First-principles data

| Formula | Symmetry | Method | Magnitude of C_Q(Sb) [MHz] | Highest ν_NQR(Sb) [MHz] |
|---|---|---|---|---|
| ScPt5Sb | P4/mmm, #123 | DFT (r2SCAN) | 10.1 | 3.03 |